At the r²SCAN+U level, ZnMg6CuO8 (space group No. 123) shows a ⟨μ_spin(Cu)⟩ including induced moments of 1 μB.
According to MS-PBEl, CrAu2O2 (space group No. 164) (remark: doubtful) has an electronic DOS in a window of about ±0.2 eV centered on the Fermi energy of 0.368 states/eV per atom.
According to r2SCAN, CuPd5Y2 (space group No. 55) has an absorptive part of the interband relative permittivity at 0.5 eV of 0.80, an absorptive part of the interband relative permittivity at 0.75 eV of 0.46, an absorptive part of the interband relative permittivity at 1 eV of 1.3, an absorptive part of the interband relative permittivity at 1.25 eV of 7.9, an absorptive part of the interband relative permittivity at 1.5 eV of 18 and an absorptive part of the interband relative permittivity at 2 eV of 25.
According to r2SCAN, GaZn2Pt5 (space group No. 55) has a principal component of the electric field gradient at the zinc site of 1.90 ×10²¹ V/m², a (V_xx − V_yy)/V_zz at the Zn site of 0.26, a magnitude of C_Q(Zn) of 5.59 MHz, a highest pure quadrupole resonance frequency of zinc of 1.66 MHz, a principal component of the electric field gradient at the gallium site of 5.86 ×10²¹ V/m² and a (V_xx − V_yy)/V_zz at the Ga site of 0.41.
According to r²SCAN+rVV10, a neutral Ag vacancy (V_Ag) in CuAg2SbTe4 (space group No. 121) (Ag-rich) has an energy of formation of 0.31 eV.
At the r2SCAN level, PtNi2 (space group No. 63) shows a volume scaling exponent of the magnetic moment of 0.79 and a K of 228 GPa.
According to r2SCAN, the (10-11) surface of Fe6Si (space group R-3m) (ending in half a plane of Fe over Fe and Si) has a work function Φ of 4.02 eV.
At the SG4 level, CaLaPt4 (space group C2/m) shows an electronic DOS in a window of about ±0.4 eV centered on the Fermi energy of 0.642 states/eV per atom.
At the PBEsol level, Al2Rh4CrSc (space group No. 123) shows a spin-resolved plasma frequency ω_p (each spin) of 1.2 eV, a N(E_F) per spin of 0.28 per eV per atom, an EPC constant λ (each spin) of 0.27 and a transport electron-phonon coupling constant for each spin channel of 0.26.
At the r²SCAN+U level, NiMgF4 (space group No. 109) (at 600 K) shows a frequency ω at which the normalized cumulative κ_L reaches 50% of 102 1/cm and a frequency ω at which the normalized cumulative κ_L reaches 90% of 257 1/cm.
At the r2SCAN level, Hf2Ti3Mo2N7 (space group No. 160) shows an electronic DOS in a window of about ±0.4 eV centered on the Fermi energy of 0.456 states/eV per atom.
According to HSE06+D3(BJ), C2F6O3 (space group No. 2) (at 3 GPa) has a lowest ω_opt(Γ) (< 0 if imaginary) of 48.38 1/cm.
At the r2SCAN level, the (10-10) surface of C40 Sn2Hf (Hf termination above 2 Sn and, on the other side, 2 Sn termination above Sn) shows an average surface energy of 1.20 J m-2 and a tensile surface stress averaged over both faces and all in-plane directions of 0.7 N/m.
According to r²SCAN+rVV10 with HSE06 band edges, CaF2-type NiSi2(111) on a monoclinic Y2Si2O7(110) substrate (remark: this method failed a lab check: a barrier's change between two metals on one substrate) has an n-type Schottky barrier height of 2.29 eV and a p-type Schottky barrier height of 4.33 eV.
According to r²SCAN with HSE06 band edges, P replacing N (P_N) in c-BN has an unpaired electron count at charge +1 of 1 and an unpaired electron count at charge 0 of 0.00.
According to r²SCAN+U, NpCsI6 (space group No. 166) has a net spin moment of 0.00 μ_B/atom.
At the r2SCAN level, ZrKRbCl3F3 (space group No. 147) shows a calculated E_gap of 5.13 eV.
At the HSE06 level, the Al-Ga pair (Al_Hf–Ga_Hf) in ordered Hf0.5Zr0.5O2 (space group No. 7) (an ordered alloy) (remark: some electrons of Al_Hf–Ga_Hf(-4) may be the host's own; Al_Hf–Ga_Hf(-4) may not be converged; some electrons of Ga_Hf(-3) may be the host's own; the host may rearrange around Ga_Hf(-3)) shows a binding energy E_b ((Al_Hf-Ga_Hf)⁴⁻ formed from Al_Hf⁻ + Ga_Hf³⁻, > 0 is attractive) of 0.26 eV.
According to r²SCAN+rVV10, NpLi2SbTe4 (space group No. 10) has an electron effective mass along b of 0.18 m_e, a m_e* at 4° from c of 0.38 m_e and an electron effective mass m* along a direction tilted 4° from the reciprocal axis a* of 0.60 m_e.
At the r²SCAN with HSE06 band edges level, F replacing S (F_S) in SnZnCu2S4 (space group No. 31) (site 2a at 0 0.32 0.87, in the growth that favours it most) (remark: further charges may be stable) shows a ΔE_f(q = +1) with the Fermi energy at the VBM of 0.62 eV and a ΔE_f(q = -1) with the Fermi energy at the VBM of 2.14 eV.
At the r2SCAN level, Ga2FeTa6 (space group No. 189) shows a shear modulus μ of 102 GPa, a modulus of elasticity in tension of 263 GPa, a Poisson's coefficient ν of 0.28, a ρ_calc of 14.4 g/cm^3, a K of 204 GPa and a universal anisotropy factor A_U of 0.19.
According to r2SCAN, Rh2FeB (space group No. 62) has an intraband plasma frequency of 3.21 eV, a Fermi velocity v_F (rms) of 3.32 ×10⁵ m/s, a product of resistivity and mean free path of 19.0 ×10⁻¹⁶ Ω m², an ω_p,min of 2.92 eV, a maximum plasma energy ħω_p of 3.52 eV and a resistivity × MFP along the best axis of 12.6 ×10⁻¹⁶ Ω m².
At the r2SCAN level, Eu2LiH4 (space group No. 139) shows an average volume per atom of 12.6 Å3/atom.
According to r2SCAN, the (100) surface of RaPtSi3 (space group I4mm) has a work function Φ of 3.37 eV.